Computed values

Compound & Space group & Theory & Result \\
\hline
RhAlCl6 & C2 & HSE06+BSE & EX (lowest bright state) 3.037 eV \\
IrMgNaH6 & F-43m, No. 216 & HSE06+BSE & EX (lowest bright state) 4.606 eV; 589 nm refractive index with excitonic contributions included 2.244 \\